First-principles data

Compound; Space group; Functional; Remark; Result
Hf2Pd3Pt3; Pmmm, #47; DFT (r2SCAN); -; "elastic modulus c44 125 GPa; elastic modulus c55 129 GPa; elastic modulus c66 120 GPa"
LiGeBO4; I-4, #82; DFT (r2SCAN); -; elastic modulus c16 -3.0 GPa
Ba2RuF8; C2/m, #12; DFT (r2SCAN); elastically unstable; "elastic modulus c44 8.6 GPa; elastic modulus c55 30.8 GPa; elastic modulus c66 3.0 GPa; elastic modulus c15 -3.9 GPa; elastic modulus c25 13.6 GPa; elastic modulus c35 2.2 GPa"
MgZn12; I4/mmm, #139; DFT (r2SCAN); -; "elastic modulus c11 126 GPa; elastic modulus c12 68.9 GPa; elastic modulus c13 68.4 GPa; elastic modulus c33 99.1 GPa; elastic modulus c44 24.7 GPa; elastic modulus c66 24.5 GPa"
La3Pd7Sb4; C2/m, #12; DFT (r2SCAN); -; elastic modulus c46 2.0 GPa
Co2Pt9Zn; P4/mmm, #123; DFT (r2SCAN); -; "elastic modulus c11 329 GPa; elastic modulus c12 196 GPa; elastic modulus c13 198 GPa; elastic modulus c33 329 GPa; elastic modulus c44 108 GPa; elastic modulus c66 112 GPa"
Bi2Cu(SeO3)4; P21/c, #14; DFT (r2SCAN); -; "elastic modulus c11 71.5 GPa; elastic modulus c12 22.2 GPa; elastic modulus c13 31.9 GPa; elastic modulus c22 55.7 GPa; elastic modulus c23 26.9 GPa; elastic modulus c33 40.2 GPa"
CrSb(PO4)2; P21/m, #11; r2SCAN+U; -; "elastic modulus c11 105 GPa; elastic modulus c12 20.8 GPa; elastic modulus c13 59.3 GPa; elastic modulus c22 103 GPa; elastic modulus c23 22.3 GPa; elastic modulus c33 169 GPa"
warwickite-type MgGaO(BO3); -; DFT (r2SCAN); -; "elastic modulus c11 331 GPa; elastic modulus c12 77.3 GPa; elastic modulus c13 103 GPa; elastic modulus c22 256 GPa; elastic modulus c23 96.1 GPa; elastic modulus c33 352 GPa"
MgCrO3; P-1, #2; r2SCAN+U; -; "elastic modulus c45 -0.7 GPa; elastic modulus c46 -7.7 GPa; elastic modulus c56 -4.4 GPa"
YAlGeO5; Pbam, #55; DFT (r2SCAN); -; "elastic modulus c44 87.5 GPa; elastic modulus c55 112 GPa; elastic modulus c66 118 GPa"
SrAl2TeO6; C2/c, #15; DFT (r2SCAN); -; "elastic modulus c44 47.9 GPa; elastic modulus c55 53.5 GPa; elastic modulus c66 64.2 GPa; elastic modulus c15 25.9 GPa; elastic modulus c25 -2.6 GPa; elastic modulus c35 25.5 GPa"
Ba5Fe4S11; Pmn21; r2SCAN+rVV10 and HSE06; -; "elastic modulus c44 22.4 GPa; elastic modulus c55 17.7 GPa; elastic modulus c66 10.1 GPa"
CaRhTeO6; P-31c, #163; DFT (r2SCAN); -; "elastic modulus c11 254 GPa; elastic modulus c12 118 GPa; elastic modulus c13 64.7 GPa; elastic modulus c33 115 GPa; elastic modulus c44 48.4 GPa; elastic modulus c15 10.9 GPa"
Y2ZnIn2; C2/m; DFT (r2SCAN); -; elastic modulus c46 -0.6 GPa
Rh3Se4; P-1, #2; DFT (r2SCAN); -; "elastic modulus c11 160 GPa; elastic modulus c12 90.8 GPa; elastic modulus c13 90.1 GPa; elastic modulus c22 161 GPa; elastic modulus c23 64.3 GPa; elastic modulus c33 194 GPa"
Au2InSb; P-6m2, #187; DFT (r2SCAN); -; "elastic modulus c11 113 GPa; elastic modulus c12 83.9 GPa; elastic modulus c13 63.8 GPa; elastic modulus c33 165 GPa; elastic modulus c44 27.5 GPa"
Aurivillius-phase lead bismuth niobate; Cmc21, #36; DFT (r2SCAN); -; "elastic modulus c44 17.5 GPa; elastic modulus c55 56.7 GPa; elastic modulus c66 54.9 GPa"
Mg2Ag3Zn4; C2/m, #12; DFT (r2SCAN); -; "elastic modulus c11 148 GPa; elastic modulus c12 57.3 GPa; elastic modulus c13 46.1 GPa; elastic modulus c22 105 GPa; elastic modulus c23 78.5 GPa; elastic modulus c33 123 GPa"
Sr2Pd5Ga4; Fmmm, #69; DFT (r2SCAN); -; "elastic modulus c11 157 GPa; elastic modulus c12 57.0 GPa; elastic modulus c13 80.1 GPa; elastic modulus c22 97.3 GPa; elastic modulus c23 71.1 GPa; elastic modulus c33 153 GPa"
Sr3Co2TaO9; C2, #5; r2SCAN+U and HSE06; -; "elastic modulus c44 58.3 GPa; elastic modulus c55 81.8 GPa; elastic modulus c66 60.6 GPa; elastic modulus c15 14.5 GPa; elastic modulus c25 9.1 GPa; elastic modulus c35 5.7 GPa"
Bi2Ge2O7; C2/m, #12; DFT (r2SCAN); elastically unstable; "elastic modulus c44 41.6 GPa; elastic modulus c55 66.3 GPa; elastic modulus c66 5.2 GPa; elastic modulus c15 -13.2 GPa; elastic modulus c25 29.1 GPa; elastic modulus c35 12.8 GPa"
Sc6GeP2Se3; C2/m, #12; DFT (r2SCAN); -; "elastic modulus c11 193 GPa; elastic modulus c12 35.6 GPa; elastic modulus c13 39.4 GPa; elastic modulus c22 169 GPa; elastic modulus c23 67.2 GPa; elastic modulus c33 162 GPa"
CsTl; Fddd, #70; DFT (r2SCAN); -; "elastic modulus c44 4.1 GPa; elastic modulus c55 5.0 GPa; elastic modulus c66 3.1 GPa"